DFT results

crystal & space group & theory & ⁷Li quadrupolar coupling constant [MHz] \\
\hline
CoLi2O4Rh & Pmc21 & r2SCAN+U & 0.202 \\